DFT results

Q: What does r2SCAN give for BiIn24As7O56 [C2]?
A: The unit cell volume (176 atoms) is 2031 Å³.